DFT results

LiSr2(CN2)Br3 (Fd-3m), N vacancy, in the growth that favours it most by r2SCAN with HSE06 band edges => formation energy for E_F in the middle of the band gap -0.10 eV
monoclinic SrMgB₂O₅ (P2₁/c, #14), Sr antisite on the Mg site, at the defect's most favorable μ limit by r2SCAN with HSE06 band edges (remark: further charges may be stable) => formation energy for E_F in the middle of the band gap 1.99 eV
antifluorite K₂PtCl₆, Pt vacancy defect, μ_i fixed by the host's decomposition phases by r2SCAN+rVV10 with HSE06 band edges => formation energy for E_F in the middle of the band gap 5.22 eV
La4Zr3O12 (P1), Al on Zr's site, site 1a at 0.72 0.41 0.88, in the growth that favours it most by r2SCAN with HSE06 band edges => formation energy for E_F in the middle of the band gap 1.16 eV
YIn3S6 (P21/m), interstitial In, in the growth that favours it most by r2SCAN with HSE06 band edges (remark: further charges may be stable) => formation energy for E_F in the middle of the band gap 0.29 eV
tetragonal Y₂Mo₃O₁₂ (P4̄2₁m, #113), F-for-O substitution, Wyckoff position 8f (0.04, 0.81, 0.1), at the chemical potential limit most favorable to the defect by r2SCAN with HSE06 band edges => formation energy for E_F in the middle of the band gap 0.41 eV
trigonal Nb₃SBr₇ (P3m1, #156), Br vacancy defect, Wyckoff position 3d (0.5, 0.5, 0.23), growth conditions most favorable for the defect by r2SCAN+rVV10 with HSE06 band edges (remark: further charges may be stable) => formation energy for E_F in the middle of the band gap 1.28 eV
InSiO3 (P-31m), interstitial H, in the growth that favours it most by r2SCAN with HSE06 band edges => formation energy for E_F in the middle of the band gap 1.25 eV
MgCdO2 (R3m), O vacancy, site 3a at 0 0 0.89, in the growth that favours it most by r2SCAN with HSE06 band edges (remark: further charges may be stable) => formation energy for E_F in the middle of the band gap 0.04 eV
monoclinic Nd(SO₄)(OH) (P2₁/c, #14), Cl-for-O substitution, Wyckoff position 4e (0.24, 0.59, 0.04), at the chemical potential limit most favorable to the defect by r2SCAN with HSE06 band edges (remark: further charges may be stable) => formation energy for E_F in the middle of the band gap 1.97 eV
Sc3In3ZrSe8 (R-3m), Zr on Sc's site, in the growth that favours it most by r2SCAN+rVV10 with HSE06 band edges => formation energy for E_F in the middle of the band gap 0.25 eV
cubic ZnIn2S4 (Fd-3m), S on Zn's site, in the growth that favours it most by r2SCAN with HSE06 band edges (remark: further charges may be stable) => formation energy for E_F in the middle of the band gap 1.65 eV
spinel Er₂MgSe₄, Se interstitial, at the defect's most favorable μ limit by r2SCAN+rVV10 with HSE06 band edges => formation energy for E_F in the middle of the band gap 1.18 eV
triclinic MgMo₃S₄ (P1̄, #2), As-for-S substitution, Wyckoff position 2i (0.29, 0.36, 0.64), at the chemical potential limit that most favours the defect by r2SCAN with HSE06 band edges (remark: further charges may be stable) => formation energy for E_F in the middle of the band gap 0.76 eV
orthorhombic NaCuZrS₃ (Cmcm, #63), F-for-S substitution, Wyckoff position 8f (0, 0.37, 0.56), at the chemical potential limit most favorable to the defect by r2SCAN with HSE06 band edges (remark: further charges may be stable) => formation energy for E_F in the middle of the band gap 0.84 eV
r-BS, As-for-S substitution, at the defect's most favorable μ limit by r2SCAN+rVV10 with HSE06 band edges (remark: further charges may be stable) => formation energy for E_F in the middle of the band gap 0.59 eV